First-principles data

## half-Heusler LiMgBi (F-43m)
DFT (r2SCAN) results
magnetic moment per formula unit: 0.00 μB

## Fe5RhPt2 (I4/mmm)
DFT (r2SCAN) results
remark: another spin order may be lower
net magnetic moment per formula unit: 16.33 μB